Computed values

Compound, Space group, System, Functional, Result
trigonal GeO12PtRu2Y2, P312, start: r²SCAN, G0W0 from r2SCAN, r2SCAN+G0W0 band gap 1.75 eV; exchange splitting of the conduction band minimum from G0W0 on top of r2SCAN 0.00 eV; exchange splitting of the valence band maximum from G₀W₀ on top of r²SCAN 0.00 eV
Ca2LaRuO6, Pc, start: r²SCAN, G0W0 from r2SCAN, r2SCAN+G0W0 band gap 2.65 eV; smallest direct QP gap between same-spin bands from single-shot GW on r2SCAN 2.67 eV; exchange splitting of the conduction band minimum from G0W0 on top of r2SCAN 0.00 eV; exchange splitting of the valence band maximum from G₀W₀ on top of r²SCAN 0.00 eV